Calculated properties

P21/c Co2Al9(101) on P21/c NdCuS2(001) by r²SCAN+rVV10 → shortest distance across 2.21 Å
Cd5HgSbSe5 in R3, rhombohedral, close dopant pair by r²SCAN+D3(BJ)-ATM (remark: doubtful) → net spin moment of the cell 0.125 μB, largest spin moment on one atom 0.032 μB
CaSc/amorphous HfO2 gate stack by DFT-r2SCAN (remark: a learned potential made the glass) → work function of the parted electrode 2.906 eV, unrelaxed work of separation 3.651 J/m²
SrMg2Cu2Sn2 in R-3m by DFT-r2SCAN → permittivity at 633 nm (ε1) 12, permittivity at 633 nm (ε2) 19